Task: estimate the HSE06 result for Sb₂SeTe₂ (space group P2₁/m, #11) (remark: doubtful: it includes the strain energy of another functional's geometry).
Answer: energy of formation -0.11 eV per atom

Q: What does PET-OMat-S (machine-learned potential) give for IrLiNb (space group P6̄2m, #189)?
A: The energy of formation is -0.22 eV per atom.

Task: estimate the r²SCAN result for NiPdSn₄ (space group P4/mmm, #123).
Answer: energy of formation -0.23 eV per atom

Task: estimate the r2SCAN+D3(BJ) result for CaMgO₆Pd₂ (space group Amm2, #38).
Answer: energy of formation -1.58 eV per atom

Q: What does r2SCAN+rVV10 give for La₅PSb₄ (space group P6₃/mmc, #194)?
A: The energy of formation is -1.50 eV per atom.

Q: What does rev-vdW-DF2 give for Pt₂Se₅TeTi (space group Cm, #8)?
A: The energy of formation is -0.54 eV per atom.

Q: What does r²SCAN give for Mg2Au4Zn (space group C2/m)?
A: The energy of formation is -0.36 eV per atom.

Task: estimate the MS0 result for Nb₃Pt₄Si₄Ta (space group Pm, #6) (remark: doubtful: it includes the strain energy of another functional's geometry).
Answer: energy of formation -0.77 eV per atom